compound	symmetry	case	theory	remark	result
CaMg$_{3}$GeN$_{4}$	Cm	missing calcium atom (V$_{\mathrm{Ca}}$)	r2SCAN with HSE06 band edges	-	0–0 transition energy for electron capture starting from charge state -1 1.06 eV; Franck–Condon shift for electron capture at charge -1 0.45 eV; average vibrational quantum for electron capture by a centre of charge -1 58 meV; lower bound on the HR factor for electron capture at charge -1 7.6; classical ΔE$_{b}$ for nonradiative electron capture at charge -1 0.21 eV; free-to-bound emission peak (radiative electron capture, initial q = -1) 0.62 eV
ZnGaAsS	R3m	missing zinc atom (V$_{\mathrm{Zn}}$)	r2SCAN with HSE06 band edges	further charges may be stable	0–0 transition energy for electron capture starting from charge state -1 1.24 eV; Franck–Condon shift for electron capture at charge -1 0.61 eV; average vibrational quantum for electron capture by a centre of charge -1 21 meV; lower bound on the HR factor for electron capture at charge -1 28.8; classical ΔE$_{b}$ for nonradiative electron capture at charge -1 0.16 eV; free-to-bound emission peak (radiative electron capture, initial q = -1) 0.63 eV
CdIn4P4Se	R3m	Cd vacancy	r2SCAN+rVV10 with HSE06 band edges	further charges may be stable	0–0 transition energy for electron capture starting from charge state -1 0.58 eV; Franck–Condon shift for electron capture at charge -1 0.40 eV; average vibrational quantum for electron capture by a centre of charge -1 16 meV; lower bound on the HR factor for electron capture at charge -1 25.7; classical ΔE$_{b}$ for nonradiative electron capture at charge -1 0.02 eV
monoclinic BiGaIr2S6	P2_1/m, No. 11	manganese substitutional on iridium (Mn(Ir)), Wyckoff 2e, x = 0.25, y = 0.25, z = 0.75	r2SCAN with HSE06 band edges	further charges may be stable	0–0 transition energy for electron capture starting from charge state 0 1.03 eV; Franck–Condon shift for electron capture at charge 0 0.26 eV; average vibrational quantum for electron capture by a centre of charge 0 29 meV; free-to-bound emission peak (radiative electron capture, initial q = 0) 0.77 eV